Compound  Symmetry  Case  Theory  Remark  Result
Rh3PtGe4  Pm  -  r2SCAN  -  real part of the dielectric function at 633 nm 14; imaginary part of the dielectric constant at a wavelength of 633 nm 21
HfZr4VN6  P3m1  -  r2SCAN  not the ground state; doubtful  formation enthalpy -1.77 eV per atom
Sc2SiS  R-3m  (11-20)-oriented surface, 5.5 Å thick  r2SCAN  -  calculated band gap E_g 0.00 eV
RbAgPuCl6  P-31c  -  r²SCAN+rVV10 shifted to the HSE06 gap  -  RI at 589 nm (polarization ⊥ c) 1.96; refractive index n_c at 589 nm 1.77
Y8Se  P-62m  -  r2SCAN  -  bulk modulus B 45 GPa
Au2Zn3Al  Cmcm  -  r2SCAN  -  5d orbital population per Au atom (occupied states) 9.7; gold 5d band centre (filled states only, Fermi level at zero) -5.51 eV; 3d orbital population per Zn atom (occupied states) 10; zinc 3d band centre (filled states only, Fermi level at zero) -7.69 eV; 3p orbital population per Al atom (occupied states) 3.0; aluminum 3p band centre (filled states only, Fermi level at zero) -3.90 eV
SrAlH5  Pbcm  -  r2SCAN  -  bulk modulus B 45 GPa
YZnAl  Pnma  -  r2SCAN  -  V_zz(Al) 1.72 ×10²¹ V/m²; aluminum electric field gradient (EFG) asymmetry parameter 0.07; Al quadrupolar coupling constant C_Q (absolute value) 6.10 MHz; highest zero-field quadrupole resonance frequency of the Al nuclei 1.83 MHz
Y4Rh3Au  P4/mmm  -  r2SCAN  -  colour parameter L* 73; colour parameter a* 10; yellowness (b*) 14; C* 17
C10H15N3O2  P2/c  -  r²SCAN+rVV10  -  bulk modulus B 13 GPa
LiGaGe2Si5As2  P3m1  temperature: 300  Boltzmann equation in PET-MAD, on a structure that the potential relaxed and DFT didn't  -  average phonon linewidth as a percentage of frequency at room temperature from a BTE calculation with a machine learning potential (MLP) 0.56 %; κ_C/(κ_P + κ_C) at room temperature (phonon BTE, ML potential) 0.72 %; MLIP-BTE ratio of four-phonon to total scattering for heat-conducting modes at room temperature 7.9 %; Λ at κ_cum/κ_L = 0.5 (MLP-based phonon BTE, 300 K) 90.0 nm
Sc3In2GaN6  P3m1  -  PBEsol  doubtful  average electronic part of the relative permittivity 6.887; average lattice thermal conductivity at room temperature 31.46 W/(m K); lattice contribution to the thermal conductivity normal to the c axis at room temperature 39.36 W/(m K); c-axis lattice thermal conductivity at room temperature 15.68 W/(m K); average κ_L at room temperature (isotopically pure) 31.68 W/(m K); polarization-averaged long-wavelength refractive index 2.624
Be2Cd3Se2Te3  Imm2  under 2 GPa  PBEsol  -  mean atomic volume 25.7 Å3/atom
TlAg5Te4  Immm  -  r²SCAN+rVV10  -  Tl 6s PDOS at E_F (states/eV/Tl atom) 0.16; Tl 6p PDOS at E_F (states/eV/Tl atom) 0.19; Ag 4d PDOS at E_F (states/eV/Ag atom) 0.10; Te 5s PDOS at E_F (states/eV/Te atom) 0.018; Te 5p PDOS at E_F (states/eV/Te atom) 0.56
YbCo2Al8  Pbam  -  r2SCAN  -  unscreened plasma frequency 2.47 eV; RMS Fermi velocity 3.98 ×10⁵ m/s; product of resistivity and mean free path 34.9 ×10⁻¹⁶ Ω m²; minimum plasma frequency 1.15 eV; maximum plasma energy ħω_p 3.84 eV; product of resistivity and electron mean free path along the most favourable axis 15.9 ×10⁻¹⁶ Ω m²
Ti2ZnN  Cmcm  -  r²SCAN with the coupling to phonons  -  electronic heat capacity coefficient γ_el (r2SCAN functional) 6.61 mJ/(mol K²)
NaBa2Ni3O6  C2/m  -  r²SCAN+U shifted to the HSE06 gap  -  calculated absorption onset relative to the band gap 0.04 eV; direct optical absorption onset E_onset at 10 μm⁻¹ 2.02 eV; direct optical absorption coefficient α at λ = 589 nm 14 per μm; ideal solar cell efficiency for a 0.5 μm thick absorber with direct absorption only 22.6 %
sodium hydrogen phosphoramidate  P63  H monovacancy, μ_i fixed by the host's decomposition phases  r²SCAN with HSE06 band edges  -  energy of defect formation with the Fermi level at the gap centre 1.22 eV
Hf2NbSi2  P4/mbm  -  r2SCAN  -  calculated band gap E_g 0.00 eV
molybdenum monoarsenide  P-6m2  -  PBEsol+DMFT  -  highest long-lived on-site d-electron moment in the paramagnetic (PM) phase 0.098 Bohr magnetons; largest instantaneous d-shell moment m_inst 1.749 Bohr magnetons; effective mass enhancement 1.116
Hf2ZrS2Se4  C2/m  -2% biaxial strain in the (001) plane  rVV10  without LO-TO splitting  top zone-centre optical mode 300 cm^-1
BaRh3B2  P6/mmm  -  r2SCAN  -  small-sphere absorption in water over the 400–700 nm range 16 μm²/μm³; small-sphere absorption in water over the 700–1350 nm range 5.3 μm²/μm³
Hf3Ta2N5  C2/m  +3.6% biaxial strain in the (001) plane  PET-MAD-S 1.6 (machine-learned potential)  -  E(ε) − E(0) 38.80 meV per atom; mean in-plane stress σ_∥ (positive = tensile) 15.18 GPa
Be13C5N2  P4/mmm  -  HSE06  -  calculated lowest direct bandgap 2.39 eV
PbCdGeO5  C2/c  -  r2SCAN  -  formation enthalpy -1.37 eV per atom
Al4InP2Sb3  Imm2  +1.5% uniaxial strain along [001]  r²SCAN+rVV10  doubtful  m_e* 0.38 m0
BaSrSnSe4  Ama2  -  HSE06  -  high-frequency relative permittivity 5.28; refractive index n 2.30; double refraction 0.073; sub-bandgap reflectance 0.155; electronic polarisability 31.7 Å³ per formula unit
Pm-3m LaAlO3(110) on Fm-3m NiSi2(110)  -  -  r²SCAN+rVV10  this method missed its lab check  out-of-plane ε_∞ of the film 4.47
TiTaAuC  R3m  -  r2SCAN  -  small-sphere absorption in water over the 400–700 nm range 15 μm²/μm³; small-sphere absorption in water over the 700–1350 nm range 4.4 μm²/μm³
molybdenum ditelluride (0001) [P63/mmc] on a niobium dioxide (100) [I41/a] substrate  -  -  r²SCAN+rVV10 with HSE06 band edges  -  ΔE_v (film relative to the substrate) 0.22 eV; ΔE_c (film relative to the substrate) -0.09 eV
cadmium hydroxide bromide  P63mc  -  r²SCAN+SOC  -  magnitude of the valence-band spin splitting 0.00 meV; spin splitting of the conduction band 0.00 meV; spin-splitting parameter α of the conduction band 0.13 eV Å
Cs2RbNiBr6  P-3m1  -  HSE06  -  calculated energy gap for one spin direction 3.38 eV